DFT results

[r2SCAN+rVV10] rhombohedral AlF₃(101̄4)/cubic Ir(110) interface (remark: this method missed its lab check): static permittivity of the film along the normal = 4.99
[r2SCAN+rVV10] trigonal Ca(OH)₂(0001)/tetragonal RuO₂(100) interface (remark: this method missed its lab check): static permittivity of the film along the normal = 4.34